First-principles data

DFT-r2SCAN predicts that HfBiSr2O6 in P2_1/c, monoclinic has a unit cell volume of 291.8 Å³ and a number of formula units Z of 2.
PET-OMat-S (machine-learned potential) predicts that Ag$_{3}$PTe$_{2}$S$_{2}$ in Pc has a cell volume (16 atoms) of 437.9 Å³.
PET-OMAD-S (machine-learned potential) predicts that In3P2Sb in I-4m2 has a cell volume V (12 atoms) of 338.6 Å³.
DFT-r2SCAN gives Sc$_{2}$RhPdGa$_{4}$ in Amm2 a cell volume V of 266.4 Å³ and a number of atoms in the cell of 16.